Computed values

We ran r2SCAN+U on tetragonal SrCu₂FeO₄ in P4₂/mmc, no. 131 and found that its unit-cell volume is 187.4 Å³, its number of formula units Z is 2 and its volume per atom is 11.71 Å³.
We ran PET-OMAD-S+D3(BJ) (machine-learned potential) on B1 ZnO and found that its unit-cell volume is 76.11 Å³ and its number of formula units Z is 4.
We ran r2SCAN on tetragonal Sr₂Au₄InAl₃ in P4̄m2, no. 115 and found that its unit-cell volume (10 atoms) is 221.1 Å³.
When orthorhombic TaMoSi in Pnma, no. 62 is calculated with PBEsol, the unit-cell volume is 181.9 Å³ and the number of formula units Z is 4.
We ran MACE-MPA-0 (machine-learned potential) on tetragonal HfAuAg in I4mm, no. 107 and found that its unit-cell volume is 111.6 Å³ and its number of atoms in the cell is 6.
We ran PBE on orthorhombic Ge₃Si₃N₈ in Imm2, no. 44 and found that its unit-cell volume is 260.8 Å³, its number of formula units Z is 2 and its volume per atom is 9.314 Å³.
We ran vdW-DF-cx on tetragonal BiInO₂Se in I4mm, no. 107 and found that its unit-cell volume is 177.7 Å³ and its number of formula units Z is 2.
When monoclinic Cs₂PbZn₂S₄ in C2/m, no. 12 is calculated with MACE-MPA-0 (machine-learned potential), the unit-cell volume (18 atoms) is 523.5 Å³.
When monoclinic TlGeI₃ in P2₁/m, no. 11 is calculated with PBEsol, the unit-cell volume is 379.0 Å³ and the number of atoms in the cell is 10.
When triclinic Na₄WO₅ in P1̄, no. 2 is calculated with r2SCAN, the unit-cell volume (20 atoms) is 237.4 Å³ and the volume per atom is 11.87 Å³.
When WP in I41md is calculated with r2SCAN, the unit-cell volume is 115.8 Å³ and the number of formula units Z is 4.
When triclinic Sr₁₆HgZr₇O₃₂ in P1̄, no. 2 is calculated with r2SCAN0, the unit-cell volume is 853.4 Å³, the number of formula units Z is 1 and the volume per atom is 15.24 Å³.
We ran PET-OMat-S (machine-learned potential) on orthorhombic TiTaMo in Imma, no. 74 and found that its unit-cell volume (12 atoms) is 203.9 Å³.
We ran r2SCAN on trigonal Tl₃₂BiO₃(PO₄)(P₂O₇)₇ in P3m1, no. 156 and found that its unit-cell volume is 1770 Å³ and its number of formula units Z is 1.
We ran PBE on Sb2O3 in Cmcm and found that its unit-cell volume (20 atoms) is 574.8 Å³.
We ran MACE-MPA-0 (machine-learned potential) on orthorhombic Zr₂MnRh in Cmmm, no. 65 and found that its unit-cell volume (Z = 4) is 273.5 Å³.
We ran r2SCAN on triclinic CoRh₃Sb₈ in P1, no. 1 and found that its unit-cell volume (Z = 1) is 259.7 Å³.
We ran PBE on Ge in I-43d and found that its unit-cell volume (16 atoms) is 328.2 Å³.
We ran r2SCAN on orthorhombic Nb₃W₃Mo₂ in Immm, no. 71 and found that its unit-cell volume (Z = 2) is 263.5 Å³.
We ran r2SCAN on trigonal CrNiSb₂ in P3̄m1, no. 164 and found that its unit-cell volume is 76.88 Å³ and its number of atoms in the cell is 4.
When Cs2KBi2Cl9 in P321 is calculated with r2SCAN+rVV10, the unit-cell volume (Z = 1) is 456.5 Å³.
When trigonal In₆NP₄As in P3m1, no. 156 is calculated with PBEsol, the unit-cell volume (Z = 1) is 289.3 Å³.
When monoclinic Rb₃KCu₂Sb₂ in Pm, no. 6 is calculated with PBEsol, the unit-cell volume (8 atoms) is 271.6 Å³.
When trigonal Ba₃CaTa₂O₉ in P3̄m1, no. 164 is calculated with MACE-MPA-0+D3(BJ) (machine-learned potential), the unit-cell volume is 222.9 Å³ and the number of atoms in the cell is 15.